First-principles data

We ran PBEsol+DMFT on Ti6Co4CuAg (I4/mmm) and found that its Sommerfeld coefficient γ is 61.86 mJ/(mol K²).